Calculated properties

* Al$_2$CuAsSe$_2$ (space group I$\bar{4}$m2, No. 119): DFT-r2SCAN largest shear thickness coupling k2 0.0 %, largest clamped film e31f 0.02 C/m², largest harvesting figure 0 GPa